Calculated properties

| compound | space group | system | method | remark | result | expt. |
|---|---|---|---|---|---|---|
| Hf₅N₄ | I4/m | -3.6% biaxial strain in the (110) plane | CHGNet 0.3.0 (machine-learned potential) | - | volume per atom 12.5 A^3/atom | - |
| Sb₃Te₂S₂ | C2/m | (100) face | r²SCAN+rVV10 | perhaps lowered by a distortion | surface formation energy 0.21 J m-2 | - |
| filled skutterudite CeFe₄P₁₂ | - | - | DFT-LDA | - | net magnetization 0.00 μB/atom | - |
| Mg₂Al₂Se₃Te₂ | P3̄m1 | two-dimensional structure, 2 layers | DFT-LDA | - | surface IP 5.05 eV | - |
| YThFe₂Rh₂GeSi₃ | P4mm | - | r2SCAN meta-GGA | - | mass density 7.87 g/cm3; energy above the lowest-energy combination of other phases 24 meV/atom; E_coh 5.64 eV/atom; DOS(EF) 0.33 per eV per atom | - |
| Cs₂FeF₆ | P3̄m1 | (112̄0) face, 12.2 Å film | DFT (PBEsol) | - | largest atomic spin magnetic moment 3.202 μB | - |
| P2₁ HfZrO₄(102̄) [ferroelectric hafnia (210)] grown on Pnna SnWO₄(010) | - | - | r²SCAN+rVV10 with HSE06 band edges | - | Ev(HfZrO₄) - Ev(SnWO₄) -1.53 eV; Ec(HfZrO₄) - Ec(SnWO₄) 2.41 eV | - |
| IrIn | C2/m | - | r2SCAN meta-GGA | - | L* 78; CIELAB a* 0.00; CIELAB yellow-blue coordinate b* 5; CIELAB chroma 5 | - |
| FeCo₅Pd₂ | P3m1 | - | DFT (PBEsol) | - | lowest ω_opt(Γ) (< 0 if imaginary) 29.75 cm-1 | - |
| RbNaPH | P3m1 | - | PBEsol on HSE06 bands with spin–orbit coupling | - | orientation-averaged electron mobility at room temperature 70.34 cm²/(V s); μe in the basal plane at room temperature 86.06 cm²/(V s); mobility of electrons parallel to the c axis at room temperature 38.91 cm²/(V s) | - |
| spinel ZnGa2O4 | Fd-3m | - | r2SCAN meta-GGA | - | Vzz at the Zn nucleus 0.00 ×10²¹ V/m²; Vzz at the Ga nucleus -1.99 ×10²¹ V/m²; η of the EFG at Ga 0.00; Ga quadrupolar coupling magnitude 8.23 MHz; highest NQR transition frequency for Ga 4.11 MHz; Vzz at the O nucleus 1.35 ×10²¹ V/m² | - |
| FeO | C2/c | - | HSE06 hybrid DFT | - | E_form -1.53 eV/atom | FeO (Fm-3m): formation enthalpy -272 kJ/mol |
| Ga₂B₅N₆As | Cm | neutral V_B center (site 3 of 5), 42-atom cell, from the pure elements | optB88-vdW | doubtful: it includes the strain energy of another functional's geometry | energy of formation 2.80 eV | - |
| SrLaPdPt | Amm2 | - | r2SCAN meta-GGA | - | shear elastic modulus 23.2 GPa; E 61.3 GPa; Poisson's coefficient ν 0.32; mass density 8.40 g/cm3; inverse volume compressibility 56.0 GPa; universal anisotropy 0.43 | - |
| Y₄PdIn₁₂ | Im3̄m | - | r2SCAN meta-GGA | - | number of electrons in occupied 4d states per Y atom 2.2; barycentre of the filled part of the Y 4d band referenced to the Fermi energy -2.26 eV; number of electrons in occupied 4d states per Pd atom 9.3; barycentre of the filled part of the Pd 4d band referenced to the Fermi energy -3.81 eV; number of electrons in occupied 5s states per In atom 1.1; barycentre of the filled part of the In 5s band referenced to the Fermi energy -5.79 eV | - |
| ScMnNiGe₂ | I4̄m2 | - | r2SCAN meta-GGA | - | intraband plasma frequency 2.05 eV; rms band velocity at the Fermi level 2.61 ×10⁵ m/s; ρ0 × λ 32.9 ×10⁻¹⁶ Ω m²; minimum plasma energy ħω_p 1.90 eV; max. plasma freq. 2.31 eV; ρλ along the most favorable axis 26.7 ×10⁻¹⁶ Ω m² | - |
| CaAu₆Si₂ | P4/mmm | - | r2SCAN meta-GGA | - | C_abs/V of a small sphere in water (400–700 nm) 19 μm²/μm³; C_abs/V of a small sphere in water (700–1350 nm) 4.9 μm²/μm³ | - |
| FeCo₂CuN | P4/mmm | - | r2SCAN meta-GGA | - | average QTAIM atomic volume of Fe 10.2 Å3; average QTAIM atomic volume of Co 10.6 Å3; average QTAIM atomic volume of Cu 13.0 Å3; average QTAIM atomic volume of N 7.9 Å3 | - |
| MgZr₃N | Pm3̄m | - | r2SCAN meta-GGA | - | reflectance at 450 nm 50 %; reflectance at 550 nm 49 %; reflectance at 633 nm 49 %; reflectance at 650 nm 51 % | - |
| Sr₃Rh₂Zn₄ | C2/m | - | r2SCAN meta-GGA | - | ρ × λ (worst axis) 29.9 ×10⁻¹⁶ Ω m² | - |
| low clinoenstatite MgSiO₃ | - | - | r2SCAN meta-GGA | - | a-axis lattice thermal conductivity at room temperature (r2SCAN, phonon BTE) 8.28 W/(m·K); κL along b at room temperature (r2SCAN, phonon BTE) 7.95 W/(m·K); lattice thermal conductivity along the c axis at room temperature (BTE, r2SCAN) 11.31 W/(m·K); Λ50 at room temperature (phonon BTE, r2SCAN) 39.3 nm; directionally averaged lattice thermal conductivity κl at room temperature for a monoisotopic composition (Peierls–Boltzmann equation, r2SCAN) 8.96 W/(m·K); four-phonon scattering rate of heat-carrying phonons normalized to their total rate at room temperature (Boltzmann equation, r2SCAN functional) 5.9 % | MgSiO3 (enstatite, Pbca): thermal conductivity 4.5 W/(m K) (298 K, average of literature measurements, mostly 20-35 C), thermal conductivity 4.47 W/(m K) (293 K) |
| SrH₂Cl₂ | C2/m | - | r²SCAN+rVV10 | - | convex hull distance ΔE_hull 75 meV/atom; E_coh 3.53 eV/atom; mass density 2.28 g/cm3 | - |
| scheelite-type HfSiO₄ | - | - | HSE06 hybrid DFT | - | computed direct gap Eg,dir 6.885 eV | - |
| Rh₇Ge | Fm3̄m | - | r2SCAN meta-GGA | - | Re εr at 633 nm wavelength -26; Im(ε) at 633 nm 30 | - |